DFT results

## HfAs2O7 (P212121)
r²SCAN results
unit cell volume: 654.8 Å³
number of atoms in the cell: 40

## orthorhombic Al3NbC4 (Cmmm)
PET-OMat-S (machine-learned potential) results
unit-cell volume: 163.8 Å³
number of atoms in the cell: 16

## monoclinic SiTeS4 (P2/m)
rev-vdW-DF2 results
unit cell volume: 130.0 Å³
number of formula units Z: 1

## rhombohedral YGaCO (R-3m)
SCAN+rVV10 results
unit cell volume (hexagonal axes): 325.6 Å³
number of atoms in the cell: 24
volume per atom: 13.57 Å³

## rhombohedral Hg3TeI4 (R3m)
GGA-PBE results
unit cell volume (hexagonal axes, Z = 3): 1535 Å³

## tetragonal BaSrHf2O6 (I-42m)
GGA-PBE results
unit cell volume: 287.1 Å³
number of formula units Z: 2

## rhombohedral CaLaH5 (R-3m)
r²SCAN results
conventional cell volume (hexagonal axes): 514.5 Å³
number of atoms in the cell: 42

## monoclinic CoNiGeSi (P2_1/m)
GGA-PBEsol results
volume of the conventional unit cell: 98.01 Å³
number of formula units Z: 2
volume per atom: 12.25 Å³